Computed values

At the r²SCAN level, NdCu2Ga2 [I4/mmm] shows a conventional cell volume (Z = 2) of 176.6 Å³ and a volume per atom of 17.66 Å³.

According to r²SCAN, La3Pd7Au2 [R-3m] has a cell volume V (hexagonal axes) of 709.2 Å³ and a number of formula units Z of 3.

At the PBEsol level, LiNi5 [P4/mmm] shows a cell volume V of 64.38 Å³, a number of formula units Z of 1 and a volume per atom of 10.73 Å³.

At the r²SCAN level, K14TlY10Sc5S30 [C2/m] shows a volume of the conventional unit cell of 2995 Å³ and a number of formula units Z of 2.

At the r²SCAN level, zinc blende GeSn shows a volume of the conventional unit cell of 230.3 Å³, a number of formula units Z of 4 and a volume per atom of 28.78 Å³.

At the r²SCAN level, AgLaMgSe3 [Pnma] shows a cell volume V (Z = 4) of 566.6 Å³.

At the PET-MAD-S 1.6 (machine-learned potential) level, PPtS [P2_13] shows a volume of the conventional unit cell of 197.8 Å³ and a number of atoms in the cell of 12.

According to r²SCAN, Nb2TaW2 [Cmcm] has a unit cell volume of 340.6 Å³ and a number of atoms in the cell of 20.